## F6 Ni1 Rb3 (C2/m)
r2SCAN+U results
cell volume V: 683.6 Å³
number of atoms in the cell: 40
volume per atom: 17.09 Å³

## Ti3 W1 (Fm-3m)
DFT (PBEsol) results
unit-cell volume (Z = 4): 254.3 Å³
volume per atom: 15.89 Å³